DFT results

Within r2SCAN, MnPF (space group P-1) is found to have a field gradient Vzz (Mn) of 2.80 ×10²¹ V/m², a field gradient's asymmetry (Mn) of 0.14, a quadrupole coupling size (Mn) of 22.3 MHz, a highest NQR line (Mn) of 6.67 MHz, a field gradient Vzz (P) of 9.65 ×10²¹ V/m² and a field gradient's asymmetry (P) of 0.49.
tetragonal NiBa$_{2}$F$_{6}$ (space group No. 139) was studied in r²SCAN+U, where its field gradient Vzz (Ba) equals 0.82 ×10²¹ V/m², its field gradient's asymmetry (Ba) equals 0.00, its quadrupole coupling size (Ba) equals 4.67 MHz, its highest NQR line (Ba) equals 2.33 MHz, its field gradient Vzz (Ni) equals -5.97 ×10²¹ V/m² and its field gradient's asymmetry (Ni) equals 0.00.
monoclinic InMgKI$_{4}$ (space group No. 11) was studied in r²SCAN+rVV10, where its field gradient Vzz (K) equals -0.63 ×10²¹ V/m², its field gradient's asymmetry (K) equals 0.55, its quadrupole coupling size (K) equals 0.913 MHz, its highest NQR line (K) equals 0.479 MHz, its field gradient Vzz (Mg) equals 0.29 ×10²¹ V/m² and its field gradient's asymmetry (Mg) equals 0.51.
monoclinic PtNiY$_{2}$O$_{6}$ (space group No. 14) was studied in r²SCAN+U, where its field gradient Vzz (Y) equals -8.44 ×10²¹ V/m², its field gradient's asymmetry (Y) equals 0.46, its field gradient Vzz (Ni) equals -1.84 ×10²¹ V/m², its field gradient's asymmetry (Ni) equals 0.50, its quadrupole coupling size (Ni) equals 7.22 MHz and its highest NQR line (Ni) equals 3.76 MHz.